Task: estimate the HSE06 + spin-orbit coupling result for free carriers (electrons) in tetragonal CsAuBr3 perovskite.
Answer: Seebeck coefficient S at T = 600 K and doping concentration 1e+18 cm⁻³ -560 μV K⁻¹, Seebeck coefficient S at T = 600 K and doping concentration 1e+19 cm⁻³ -370 μV K⁻¹, Seebeck coefficient S at T = 600 K and doping concentration 1e+20 cm⁻³ -175 μV K⁻¹ and Seebeck coefficient S at T = 600 K and doping concentration 1e+21 cm⁻³ -36 μV K⁻¹

Task: estimate the DFT-r2SCAN result for Hf$_2$V$_3$Ge$_4$ in P2$_1$/c.
Answer: hafnium 5d occupation number per atom 3.2, centre of gravity of the occupied Hf 5d states with respect to the Fermi energy -3.03 eV, vanadium 3d occupation number per atom 4.0, centre of gravity of the occupied V 3d states with respect to the Fermi energy -2.04 eV, germanium 4s occupation number per atom 1.3 and centre of gravity of the occupied Ge 4s states with respect to the Fermi energy -9.86 eV

Task: estimate the DFT-r2SCAN result for C diffusing interstitially in zircon-type hafnium orthosilicate (4+ charge state) (remark: this method missed its lab check).
Answer: E$_m$ along [0 0 1] 2.10 eV

Q: What does DFT-r2SCAN give for Zr$_6$AlSn in P4/mmm?
A: The tin 5p occupation number per atom is 3.1 and the centre of gravity of the occupied Sn 5p states with respect to the Fermi energy is -3.02 eV.